Computed values

Within r²SCAN+U, Sr3Co2RhO9 (C2) is found to have a minimum Co–O interatomic distance of 1.82 angstrom, a minimum Rh–O interatomic distance of 1.91 angstrom and a minimum Sr–O interatomic distance of 2.68 angstrom.